Computed values

[r2SCAN+rVV10] ordered ZrSe0.5S1.5 (C2/m), (100) slab, top layer Se, then 3 S: outward displacement of the outermost Se atoms relative to the slab centre = 0.06 Å
[r²SCAN] HoS (Fm-3m), (110) surface, ending in HoS over HoS: outward displacement of the outermost Ho atoms relative to the slab centre = -0.17 Å, outward displacement of the outermost S atoms relative to the slab centre = 0.07 Å
[r2SCAN+rVV10] BaCu2SnSe4 (Ama2), (100) surface, ending in half a plane of Ba over Se: outward displacement of the outermost Ba atoms relative to the slab centre = -0.49 Å
[r²SCAN] L21 Cu2TiIn, (111) slab, top layer half a layer of In, then Cu: outward displacement of the outermost In atoms relative to the slab centre = -0.18 Å